DFT results

Within r2SCAN, ScFe₁₂ [I4/mmm] is found to have a net moment of 30.30 μB per formula unit. Within r2SCAN, Na2InGaTe4 [I-4] is found to have a net moment of 0.00 μB per formula unit.